Simulation summary

When Sc6ZnTe2 [P-62m, hexagonal] is calculated with r²SCAN, the mass density is 4.88 g/cc, the E_hull (compound itself excluded from the hull) is 11 meV atom⁻¹, the cohesive energy Ec is 4.05 eV/atom and the DOS at the Fermi level is 0.98 per eV per atom.
We ran r²SCAN on Ca2IrPtN2 [Pmmm] and found that its density of states N(E) averaged over approximately EF ± 0.2 eV is 0.273 states/eV per atom, its direction-averaged Drude plasma frequency is 5.469 eV and its directionally averaged resistivity–mean free path product is 14.13 10⁻¹⁶ Ω m².
When Y6LuGaO [F-43m, cubic] is calculated with HSE06 (remark: doubtful: it includes the strain energy of another functional's geometry), the ΔEf is -0.74 eV/atom.
When rock-salt SrTe (on the r2SCAN+rVV10 structure) is calculated with AFQMC, under hydrostatic pressure (remark: in a supercell of 8 atoms, carried to the infinite crystal by the RPA), the bulk modulus is 38 GPa. Experiment gives it a bulk modulus of 40 GPa.
We ran r²SCAN on YbRhCu [Imma] and found that its Yb-site μ_spin magnitude (incl. SOC) is 0.20 μ_B.
We ran HSE06+SOC on Sn3As2S6 [P-3, trigonal] and found that its intrinsic electrical conductivity in the a direction divided by the relaxation time at 600 K is 0.0056 ×10¹⁸ per Ω m s, its intrinsic electrical conductivity in the a direction divided by the relaxation time at 900 K is 0.11 ×10¹⁸ per Ω m s, its intrinsic c-axis conductivity normalised by the relaxation time τ at 600 K is 0.0051 ×10¹⁸ per Ω m s and its intrinsic c-axis conductivity normalised by the relaxation time τ at 900 K is 0.11 ×10¹⁸ per Ω m s.
When LaFe2Al [R-3m] is calculated with HSE06 (remark: doubtful), the minimum optical phonon frequency ω_min at the Γ point (imaginary modes negative) is 94.07 cm⁻¹.
When CaSnAs [P4/nmm] is calculated with r2SCAN+rVV10, the minimum Sn–As interatomic distance is 2.55 Å and the minimum Ca–As interatomic distance is 2.96 Å.
When the point defect Al_Si in BaSiO3 [R-3m, rhombohedral] (site 6c at 0 0 0.38) is calculated with r2SCAN with HSE06 band edges (remark: further charges may be stable; Its formation energy is below zero at every Fermi level, so either the crystal takes up this defect in bulk, or a competing phase that would limit it isn't listed), the (0/-) acceptor level above the valence band is 0.98 eV and the (0/-) acceptor level below the conduction band is 4.33 eV.
When Mn2TiSe3 [Pm, monoclinic] is calculated with r2SCAN+rVV10, the density of electronic states at εF is 0.34 per eV per atom.
When a (001)-oriented surface of Sr2Pt3AuSi4 [P-4m2, tetragonal] (top layer a half layer of Sr, then Si) is calculated with r²SCAN, the work function is 1.71 eV.
We ran SOGGA on LaCoSi [P4/nmm, tetragonal] and found that its average volume per atom is 18.8 A^3/atom.
When the orthorhombic Fe3Al2Si4(010)/CrB-type NiB(110) interface is calculated with r2SCAN+rVV10, the ideal work of separation is 3.16 J/m², the closest atomic contact across the interface is 2.17 Å and the contact potential difference (CPD) is -1.01 eV.
When Ba2Pd4PtSb3 [P-4m2, tetragonal] is calculated with r²SCAN, the Vzz(Ba) is -0.76 ×10²¹ V/m², the EFG asymmetry (Ba) is 0.37, the Ba quadrupolar coupling magnitude is 4.33 MHz and the highest Ba NQR frequency is 2.21 MHz.
We ran r²SCAN on Mg6CuIn [I4/mmm, tetragonal] and found that its unscreened plasma frequency is 7.32 eV, its root-mean-square Fermi velocity is 11.0 ×10⁵ m/s, its bulk resistivity × electron mean free path is 10.4 ×10⁻¹⁶ Ω m², its minimum unscreened plasma frequency is 7.28 eV, its ħω_p (max) is 7.41 eV and its ρλ along the most favorable axis is 10.1 ×10⁻¹⁶ Ω m².
When TlCuPaSe3 [Cmcm, orthorhombic] is calculated with r2SCAN+rVV10 shifted to the HSE06 gap, the long-wavelength refractive index is 2.63, the electronic part of the relative permittivity (εel) is 6.93, the refractive index at 589 nm is 2.83, the long-wavelength Δn is 0.164, the birefringence value (Δn) at λ = 589 nm is 0.236 and the E_onset (direct absorption, α = 1/μm) is 2.32 eV.
We ran r²SCAN on Mg2TiIr2 [Cmmm] and found that its interband imaginary permittivity ε″ at 0.5 eV is 32, its interband imaginary permittivity ε″ at 0.75 eV is 23, its interband imaginary permittivity ε″ at 1 eV is 16, its interband imaginary permittivity ε″ at 1.25 eV is 17, its interband imaginary permittivity ε″ at 1.5 eV is 23 and its interband imaginary permittivity ε″ at 2 eV is 28.
When TaV2Mo2 [R-3m, rhombohedral] is calculated with r²SCAN, the real part of the relative permittivity at 633 nm is -2.1 and the ε″(633 nm) is 30.
When HfZrCuIn [I4/mmm, tetragonal] (at 15 GPa) is calculated with r²SCAN (remark: without LO-TO splitting), the ω_max(Γ) is 243 cm⁻¹.
When CsHTe [P21/m] is calculated with HSE06, the ΔEf is -0.64 eV/atom.
We ran HSE06+SOC on hole-type charge carriers in MoO3 [Cmcm, orthorhombic] and found that its thermopower at 600 K for a doping level of 1e+18 cm⁻³ is 783 uV/K, its thermopower at 600 K for a doping level of 1e+19 cm⁻³ is 584 uV/K, its thermopower at 600 K for a doping level of 1e+20 cm⁻³ is 386 uV/K and its thermopower at 600 K for a doping level of 1e+21 cm⁻³ is 189 uV/K.
We ran SevenNet-l3i5 (machine-learned potential) on Pd2InGa [P4/mmm] and found that its minimum optical phonon frequency ω_min at the Γ point (imaginary modes negative) is 54.47 cm⁻¹.
We ran r²SCAN on Ti2AuSn [I4/mmm, tetragonal] and found that its absorption cross section per unit volume of a small sphere in water from 400 to 700 nm is 15 μm²/μm³ and its absorption cross section per unit volume of a small sphere in water from 700 to 1350 nm is 4.2 μm²/μm³.
We ran HSE06 on a (10-10)-oriented surface of Zr3CoAl3Sn2 [P-62m, hexagonal] (12.1 Å film) and found that its density of states N(E) averaged over approximately EF ± 0.2 eV is 0.322 states/eV per atom, its spin polarization near EF is 11.36 % and its maximum site-projected spin moment is 1.292 μ_B.
When a freestanding sheet of ScOBr [Pmmn, orthorhombic] (1 layer) is calculated with HSE06+D3(BJ), the electron effective mass m* is 1.05 m_e.
When VAs [I4_1md, tetragonal] is calculated with r²SCAN, the ΔEf is -0.54 eV/atom.
When Sr4GeTeBr2 [P2/m, monoclinic] is calculated with HSE06, the calculated energy gap is 0.53 eV.
We ran r2SCAN with HSE06 band edges on the point defect F_O in LuNbO4 [P2/c, monoclinic] (site 4g at 0.25 0.07 0.59, in the growth that favours it most) (remark: further charges may be stable) and found that its defect formation energy of the +1 charge state for EF at the valence band edge is -3.12 eV and its defect formation energy of the 0 charge state for EF at the valence band edge is 0.82 eV.
When Hf2ZrTiN [P4/mmm, tetragonal] is calculated with r²SCAN, the bulk resistivity times mean free path along the axis where the product is largest is 19.6 ×10⁻¹⁶ Ω m².
When CaLa5Te6 [C2/m] is calculated with r2SCAN+rVV10, the unscreened plasma frequency is 3.48 eV, the root-mean-square Fermi velocity is 5.19 ×10⁵ m/s, the bulk resistivity × electron mean free path is 22.3 ×10⁻¹⁶ Ω m², the minimum unscreened plasma frequency is 3.25 eV, the ħω_p (max) is 3.73 eV and the ρλ along the most favorable axis is 19.9 ×10⁻¹⁶ Ω m².
We ran HSE06 on the point defect Cl_O in CaTe2O5 [P2_1/c, monoclinic] (site 4e at 0.48 0.61 0.09) and found that its (+/0) donor level above the valence band is 2.66 eV, its (+/0) donor level below the conduction band is 2.06 eV, its (0/-) acceptor level above the valence band is 3.01 eV and its (0/-) acceptor level below the conduction band is 1.71 eV.
When electron carriers in CaIn2As2 [R-3m, rhombohedral] is calculated with HSE06+SOC, the (S²σ/τ)_max at T = 300 K is 5.3 ×10¹⁰ W/(m K² s) and the (S²σ/τ)_max at T = 600 K is 20 ×10¹⁰ W/(m K² s).